We ran r²SCAN+U on V$_2$Mn$_{15}$O$_{20}$ (#81) and found that its volume of the unit cell (37 atoms) is 517.3 Å³ and its volume per atom is 13.98 Å³.

We ran DFT (r2SCAN) on SnZnK$_2$ (#63) and found that its cell volume V is 567.7 Å³ and its number of atoms in the cell is 16.

When stishovite (SiO2) (P42/mnm) is calculated with DFT-PBEsol, the unit cell volume (6 atoms) is 47.38 Å³.

We ran DFT (LDA) on Al$_3$Rh (#194) and found that its unit-cell volume (8 atoms) is 118.9 Å³.

We ran DFT-PBEsol on zinc-blende SnGe and found that its volume of the conventional unit cell is 230.5 Å³, its number of formula units Z is 4 and its volume per atom is 28.81 Å³.

We ran MS-B86bl on HgAuTi$_4$C$_2$ (#187) and found that its conventional cell volume is 114.3 Å³ and its number of formula units Z is 1.

We ran DFT-PBEsol on LaCa$_2$SbO$_6$ (#14) and found that its unit cell volume (Z = 2) is 277.9 Å³.

We ran hybrid DFT (HSE06) on Cu2MgO4 (I41/a) and found that its unit-cell volume (28 atoms) is 268.5 Å³.

We ran PET-MAD-S 1.6 (machine-learned potential) on NbWAl2N4 (No. 156) and found that its volume of the unit cell is 182.8 Å³ and its number of formula units Z is 2.

When MgAg$_2$Cl$_2$Br$_2$ (#65) is calculated with DFT (LDA), the unit cell volume is 313.1 Å³ and the number of atoms in the cell is 14.

When ZrCuRbS$_3$ (#63) is calculated with rev-vdW-DF2, the unit cell volume is 533.3 Å³ and the number of atoms in the cell is 24.

We ran DFT (LDA) on ordered PbS$_{0.5}$Se$_{0.5}$ (#123) and found that its unit cell volume (4 atoms) is 104.9 Å³.

When VBa$_2$N$_3$ (#64) is calculated with DFT (r2SCAN), the unit cell volume (48 atoms) is 885.6 Å³.

We ran vdW-DF2 on CuSbN$_2$ (#122) and found that its conventional cell volume (Z = 4) is 238.4 Å³.

We ran DFT-PBEsol on ordered Mo$_{2.5}$W$_{0.5}$Re (#115) and found that its cell volume V is 122.9 Å³ and its number of atoms in the cell is 8.

When FeOHCl (#36) is calculated with DFT (r2SCAN), the unit cell volume is 208.8 Å³ and the number of formula units Z is 4.

When ZnPd$_3$Dy$_2$Si$_4$ (#115) is calculated with DFT (r2SCAN), the conventional cell volume is 172.1 Å³ and the number of atoms in the cell is 10.

We ran DFT (r2SCAN) on YCoIn5 (P4/mmm) and found that its cell volume is 154.0 Å³ and its number of atoms in the cell is 7.

We ran SevenNet-0 (machine-learned potential) on Sn$_2$Rb$_2$O$_3$ (#166) and found that its unit cell volume (hexagonal axes) is 523.1 Å³, its number of atoms in the cell is 21 and its volume per atom is 24.91 Å³.

We ran DFT (r2SCAN) on YIn7O12 (R-3) and found that its unit-cell volume (hexagonal axes, 120 atoms) is 1556 Å³ and its volume per atom is 12.97 Å³.

When TaRh3Ge3 (P1) is calculated with DFT (r2SCAN), the unit cell volume is 1134 Å³, the number of formula units Z is 10 and the volume per atom is 16.20 Å³.

When Al$_6$GaIn$_3$As$_6$Sb$_4$ (#5) is calculated with DFT-PBEsol, the unit cell volume is 1073 Å³ and the number of formula units Z is 2.

When NiHf$_2$ (#140) is calculated with DFT (r2SCAN), the unit cell volume (12 atoms) is 212.7 Å³.

We ran DFT (r2SCAN) on Ag$_4$LiAs$_2$ (#166) and found that its unit cell volume (hexagonal axes, Z = 3) is 384.5 Å³ and its volume per atom is 18.31 Å³.

When CdI2-type PtSe$_2$ is calculated with PBE+D3(BJ), the unit cell volume (3 atoms) is 59.10 Å³.

When TaBi$_2$SbO$_8$ (#47) is calculated with MACE-MPA-0 (machine-learned potential), the unit cell volume is 176.1 Å³ and the number of formula units Z is 1.

When La$_2$SeS$_3$ (#7) is calculated with DFT-PBEsol, the conventional cell volume is 273.3 Å³ and the number of formula units Z is 2.

We ran DFT (LDA) on Sc$_2$BiLuO$_6$ (#123) and found that its unit cell volume is 123.1 Å³, its number of formula units Z is 1 and its volume per atom is 12.31 Å³.

When SnAu$_2$Mg (#225) is calculated with PET-OMat-S (machine-learned potential), the volume of the conventional unit cell (16 atoms) is 320.4 Å³ and the volume per atom is 20.02 Å³.

We ran AM05 on PbSbO2I (P21/m) and found that its cell volume is 243.3 Å³ and its number of formula units Z is 2.

We ran hybrid DFT (HSE06) on TlMgCsF$_4$ (#107) and found that its unit cell volume is 255.3 Å³, its number of atoms in the cell is 14 and its volume per atom is 18.23 Å³.

When AuLi3 (Pm-3m) is calculated with SCAN, the unit cell volume is 59.32 Å³ and the number of formula units Z is 1.